* CaHf(NH2)6 in P-1: r2SCAN+rVV10 theoretical smallest direct gap 3.16 eV
* Rb2Ag2SiTe4 in P2/c: DFT-HSE06 theoretical VBM–CBM gap 2.05 eV
* AgAuPd2Sn in P3m1, on the lattice of Pd2AuInSn: DFT-r2SCAN average nearest-neighbor distance ⟨dNN⟩ 2.715 angstrom, ⟨d⟩ from the Ag site to its 8 NNs 2.891 angstrom
* CuNi2Cl7 in P-3: DFT-r2SCAN heat of formation -0.80 eV per atom